First-principles data

InCl3 in R-3; r2SCAN+rVV10; effective mass of electrons 0.57 mₑ
CdMg3O4 in Pmmm; r2SCAN meta-GGA; optical permittivity ε_opt 3.57; ionic dielectric constant ε_ion 12.6; index of refraction 1.89; double refraction 0.049; sub-bandgap reflectance 0.095; high-frequency polarizability α_∞ 9.17 Å³ per formula unit
ZnCsPO4 in Pna21; r2SCAN meta-GGA; incompressibility 46 GPa
C2H6N2O in P212121; r2SCAN+rVV10; calculated E_g 5.51 eV
Mn8La21C12Sb7(1 1 1) in Fm-3m, terminated by La over Mn; r2SCAN meta-GGA; WF 2.70 eV
Ga4ZnTi3 in Pmna; r2SCAN meta-GGA; 3d orbital population per Ti atom (occupied states) 3.0; centre of gravity of the occupied Ti 3d states with respect to the Fermi energy -1.62 eV; 3d orbital population per Zn atom (occupied states) 9.9; centre of gravity of the occupied Zn 3d states with respect to the Fermi energy -7.77 eV; 4s orbital population per Ga atom (occupied states) 1.1; centre of gravity of the occupied Ga 4s states with respect to the Fermi energy -6.90 eV
Pt3CuAg2 in P-3m1; r2SCAN meta-GGA; elastic modulus c11 327 GPa; elastic modulus c12 139 GPa; elastic modulus c13 127 GPa; elastic modulus c33 286 GPa; elastic modulus c44 40.0 GPa; elastic modulus c14 17.4 GPa
SnGe2Sb in R-3m; r2SCAN+rVV10; net magnetic moment μ 0.00 μ_B/atom